Simulation summary

| Formula | Symmetry | Functional | Result |
|---|---|---|---|
| Ti2YGe2 | #139 | r2SCAN | states at the Fermi level per eV per atom of its element (Y 4d) 0.33; states at the Fermi level per eV per atom of its element (Ti 3d) 0.54; states at the Fermi level per eV per atom of its element (Ge 4s) 0.002; states at the Fermi level per eV per atom of its element (Ge 4p) 0.062 |
| ScAg2Te3 | #11 | r2SCAN+rVV10 | states at the Fermi level per eV per atom of its element (Ag 4d) 0.11; states at the Fermi level per eV per atom of its element (Sc 3d) 0.23; states at the Fermi level per eV per atom of its element (Te 5s) 0.007; states at the Fermi level per eV per atom of its element (Te 5p) 0.58 |
| NiInS2 | Cc | r2SCAN | states at the Fermi level per eV per atom of its element (Ni 3d) 0.58; states at the Fermi level per eV per atom of its element (In 5s) 0.022; states at the Fermi level per eV per atom of its element (In 5p) 0.036; states at the Fermi level per eV per atom of its element (S 3p) 0.054 |
| AuAgCuPt | #99 | r2SCAN | states at the Fermi level per eV per atom of its element (Pt 5d) 0.41; states at the Fermi level per eV per atom of its element (Cu 3d) 0.17; states at the Fermi level per eV per atom of its element (Ag 4d) 0.063; states at the Fermi level per eV per atom of its element (Au 5d) 0.051 |
| Ni4GaAl3 | R3 | r2SCAN | states at the Fermi level per eV per atom of its element (Ni 3d) 0.33; states at the Fermi level per eV per atom of its element (Ga 4s) 0.030; states at the Fermi level per eV per atom of its element (Ga 4p) 0.20; states at the Fermi level per eV per atom of its element (Al 3p) 0.19 |
| CuPd2Ti | #123 | r2SCAN | states at the Fermi level per eV per atom of its element (Ti 3d) 0.91; states at the Fermi level per eV per atom of its element (Pd 4d) 0.14; states at the Fermi level per eV per atom of its element (Cu 3d) 0.049 |
| Zr2Pd3Pt4 | C2/m | r2SCAN | states at the Fermi level per eV per atom of its element (Zr 4d) 0.68; states at the Fermi level per eV per atom of its element (Pd 4d) 0.29; states at the Fermi level per eV per atom of its element (Pt 5d) 0.36 |
| LaPtGeSi2 | I4mm | r2SCAN | states at the Fermi level per eV per atom of its element (La 5d) 0.19; states at the Fermi level per eV per atom of its element (La 4f) 0.10; states at the Fermi level per eV per atom of its element (Pt 5d) 0.12; states at the Fermi level per eV per atom of its element (Ge 4s) 0.015; states at the Fermi level per eV per atom of its element (Ge 4p) 0.19; states at the Fermi level per eV per atom of its element (Si 3p) 0.18 |
| Pt3LaSi | #99 | r2SCAN | states at the Fermi level per eV per atom of its element (La 5d) 0.77; states at the Fermi level per eV per atom of its element (La 4f) 0.10; states at the Fermi level per eV per atom of its element (Pt 5d) 0.33; states at the Fermi level per eV per atom of its element (Si 3p) 0.47 |
| AlCuY | #189 | r2SCAN | states at the Fermi level per eV per atom of its element (Y 4d) 0.91; states at the Fermi level per eV per atom of its element (Cu 3d) 0.092; states at the Fermi level per eV per atom of its element (Al 3p) 0.49 |
| Zn3IrLa | #63 | r2SCAN | states at the Fermi level per eV per atom of its element (La 5d) 0.75; states at the Fermi level per eV per atom of its element (La 4f) 0.10; states at the Fermi level per eV per atom of its element (Ir 5d) 0.36; states at the Fermi level per eV per atom of its element (Zn 3d) 0.009 |
| SnIrPu | #189 | r2SCAN | states at the Fermi level per eV per atom of its element (Pu 6d) 0.23; states at the Fermi level per eV per atom of its element (Pu 5f) 1.46; states at the Fermi level per eV per atom of its element (Ir 5d) 0.18; states at the Fermi level per eV per atom of its element (Sn 5s) 0.008; states at the Fermi level per eV per atom of its element (Sn 5p) 0.17 |
| Pd4Ti2HfAs4 | #6 | r2SCAN | states at the Fermi level per eV per atom of its element (Hf 5d) 0.23; states at the Fermi level per eV per atom of its element (Ti 3d) 0.44; states at the Fermi level per eV per atom of its element (Pd 4d) 0.081; states at the Fermi level per eV per atom of its element (As 4s) 0.004; states at the Fermi level per eV per atom of its element (As 4p) 0.067 |
| Ga2CuSc | #63 | r2SCAN | states at the Fermi level per eV per atom of its element (Sc 3d) 0.94; states at the Fermi level per eV per atom of its element (Cu 3d) 0.12; states at the Fermi level per eV per atom of its element (Ga 4s) 0.030; states at the Fermi level per eV per atom of its element (Ga 4p) 0.25 |
| Y2AgGe3 | Fmmm | r2SCAN | states at the Fermi level per eV per atom of its element (Y 4d) 0.49; states at the Fermi level per eV per atom of its element (Ag 4d) 0.046; states at the Fermi level per eV per atom of its element (Ge 4s) 0.024; states at the Fermi level per eV per atom of its element (Ge 4p) 0.10 |
| SnAu2 | #139 | r2SCAN | states at the Fermi level per eV per atom of its element (Au 5d) 0.076; states at the Fermi level per eV per atom of its element (Sn 5s) 0.10; states at the Fermi level per eV per atom of its element (Sn 5p) 0.36 |
| La4Sb2TeS | Imma | r2SCAN+rVV10 | states at the Fermi level per eV per atom of its element (S 3p) 0.045 |
| V2Ni9Pd | P4/mmm | r2SCAN | states at the Fermi level per eV per atom of its element (V 3d) 0.56; states at the Fermi level per eV per atom of its element (Ni 3d) 0.39; states at the Fermi level per eV per atom of its element (Pd 4d) 0.56 |
| Mn17Zr2 | #8 | r2SCAN | states at the Fermi level per eV per atom of its element (Zr 4d) 0.94; states at the Fermi level per eV per atom of its element (Mn 3d) 0.50 |
| ZnPd6Sc | #123 | r2SCAN | states at the Fermi level per eV per atom of its element (Sc 3d) 0.35; states at the Fermi level per eV per atom of its element (Pd 4d) 0.79; states at the Fermi level per eV per atom of its element (Zn 3d) 0.012 |
| SnNi2U | #225 | r2SCAN | states at the Fermi level per eV per atom of its element (U 6d) 0.47; states at the Fermi level per eV per atom of its element (U 5f) 2.42; states at the Fermi level per eV per atom of its element (Ni 3d) 0.79; states at the Fermi level per eV per atom of its element (Sn 5s) 0.006; states at the Fermi level per eV per atom of its element (Sn 5p) 0.44 |
| Gd3Au4Al2 | C2/m | r2SCAN | states at the Fermi level per eV per atom of its element (Gd 5d) 0.71; states at the Fermi level per eV per atom of its element (Gd 4f) 0.052; states at the Fermi level per eV per atom of its element (Au 5d) 0.070; states at the Fermi level per eV per atom of its element (Al 3p) 0.55 |
| Zr5Si3P | #193 | r2SCAN | states at the Fermi level per eV per atom of its element (Zr 4d) 0.56; states at the Fermi level per eV per atom of its element (Si 3p) 0.093; states at the Fermi level per eV per atom of its element (P 3p) 0.18 |
| ScIr6Si4 | P-6m2 | r2SCAN | states at the Fermi level per eV per atom of its element (Sc 3d) 0.23; states at the Fermi level per eV per atom of its element (Ir 5d) 0.35; states at the Fermi level per eV per atom of its element (Si 3p) 0.092 |
| Ca3Cd2In | Cmmm | r2SCAN | states at the Fermi level per eV per atom of its element (Ca 3d) 0.52; states at the Fermi level per eV per atom of its element (Cd 4d) 0.006; states at the Fermi level per eV per atom of its element (In 5s) 0.040; states at the Fermi level per eV per atom of its element (In 5p) 0.48 |
| InScLa | #129 | r2SCAN | states at the Fermi level per eV per atom of its element (La 5d) 0.48; states at the Fermi level per eV per atom of its element (La 4f) 0.054; states at the Fermi level per eV per atom of its element (Sc 3d) 0.40; states at the Fermi level per eV per atom of its element (In 5s) 0.011; states at the Fermi level per eV per atom of its element (In 5p) 0.33 |
| IrRhNiW | #119 | r2SCAN | states at the Fermi level per eV per atom of its element (W 5d) 0.46; states at the Fermi level per eV per atom of its element (Ni 3d) 1.20; states at the Fermi level per eV per atom of its element (Rh 4d) 0.68; states at the Fermi level per eV per atom of its element (Ir 5d) 0.63 |
| Zn3SnSb3 | R-3 | r2SCAN+rVV10 | states at the Fermi level per eV per atom of its element (Zn 3d) 0.012; states at the Fermi level per eV per atom of its element (Sn 5s) 0.16; states at the Fermi level per eV per atom of its element (Sn 5p) 0.14; states at the Fermi level per eV per atom of its element (Sb 5s) 0.012; states at the Fermi level per eV per atom of its element (Sb 5p) 0.47 |
| ZrPt | Pnma | r2SCAN | states at the Fermi level per eV per atom of its element (Zr 4d) 0.86; states at the Fermi level per eV per atom of its element (Pt 5d) 0.13 |
| Ga8Cu3La3 | #71 | r2SCAN | states at the Fermi level per eV per atom of its element (La 5d) 0.35; states at the Fermi level per eV per atom of its element (La 4f) 0.058; states at the Fermi level per eV per atom of its element (Cu 3d) 0.074; states at the Fermi level per eV per atom of its element (Ga 4s) 0.036; states at the Fermi level per eV per atom of its element (Ga 4p) 0.13 |
| Hf3Zr3FeAl2 | P-62m | r2SCAN | states at the Fermi level per eV per atom of its element (Hf 5d) 0.90; states at the Fermi level per eV per atom of its element (Zr 4d) 1.16; states at the Fermi level per eV per atom of its element (Fe 3d) 0.70; states at the Fermi level per eV per atom of its element (Al 3p) 0.34 |
| Zn6ZrSc2 | #191 | r2SCAN | states at the Fermi level per eV per atom of its element (Sc 3d) 1.11; states at the Fermi level per eV per atom of its element (Zr 4d) 1.20; states at the Fermi level per eV per atom of its element (Zn 3d) 0.016 |